{"compound": "Y3AlO6", "space_group": "Cmc2_1, orthorhombic", "method": "r2SCAN meta-GGA", "hole mass (along c) [m_e]": 0.77, "hole mass (along b) [m_e]": 8.4, "hole mass (along a) [m_e]": 13}
{"compound": "Rb3YF7", "space_group": "Cm, monoclinic", "method": "HSE06 hybrid DFT", "sizes of the largest moments within atomic spheres (F) [μB]": 0.48}
{"compound": "Co2P3O10", "space_group": "P21/m", "method": "r2SCAN+U", "largest spin moment within a sphere [μB]": 2.83, "best other order less best altermagnet [meV per magnetic atom]": -78}
{"compound": "Ba3Ga2Sb4", "space_group": "C2/m, monoclinic", "method": "HSE06 + spin-orbit coupling", "undoped carriers of each sign (300 K) [per cm³]": 1.5e+20, "undoped carriers of each sign (600 K) [per cm³]": 1.8e+20, "undoped carriers of each sign (900 K) [per cm³]": 2.4e+20}
{"compound": "Sr4NiPtCu2P4", "space_group": "Imm2", "method": "SCAN", "remark": "doubtful", "density of states within about 0.4 eV of the Fermi level [states/eV per atom]": 0.308}
{"compound": "AcRhTeO6", "space_group": "P312, trigonal", "method": "r2SCAN meta-GGA", "electron density of states mass [m_e]": 3.2, "effective density of conduction states at 300 K [per cm³]": 1.4e+20, "distance to the next conduction band [eV]": 0.38, "hole mass [m_e]": 7.2, "hole density of states mass [m_e]": 13, "effective density of valence states at 300 K [per cm³]": 1.2e+21}
{"compound": "La2MgO4", "space_group": "Cmce, orthorhombic", "method": "r2SCAN meta-GGA", "volume [Å³/atom]": 13.7}
{"compound": "Ta3Ga2", "space_group": "P4/mbm, tetragonal", "system": "(2 2 1) surface", "method": "r2SCAN meta-GGA", "surface energy [J/m2]": 2.56}